Simulation summary

Compound	Symmetry	Method	Interband absorption onset energy [eV]	Solar absorptance αs (opaque) [%]	VLT (10 nm film) [%]	Spectral width of the hyperbolic regime [eV]	Mean interband ε″ (800–2500 nm)
monoclinic BaSrSb2	Cm	r2SCAN+rVV10	0.41	67	44	0.00	4.2
MnNbO4	I-4m2	r2SCAN+U	0.76	78	84	0.00	2.5